Computed values

With PET-OMat-S (machine-learned potential), we obtain for Co5Li in P4/mmm, no. 123 a bulk elastic modulus of 106 GPa. Calculations on Ca3Fe2Si3O12 garnet with DFT (r2SCAN) yield a bulk elastic modulus of 155 GPa. Measurements on it find a bulk modulus of 157 GPa (andradite garnet, adiabatic).